With r2SCAN+U shifted to the HSE06 gap, we obtain for Ag2NiScF7 (#44) a refractive index at long wavelengths of 1.59, an electronic permittivity of 2.52, a refractive index at 589 nm of 1.60, a birefringence at long wavelengths of 0.011, a birefringence at 589 nm of 0.011 and a Abbe number of 58. Calculations on Sc3Cu8Zn (R3m) with r²SCAN yield a shear modulus of 49.0 GPa, a Young's modulus of 130 GPa, a Poisson ratio of 0.32, a density of 6.91 g/cm³, a hydrostatic bulk modulus of 121 GPa and a universal anisotropy index of 0.14.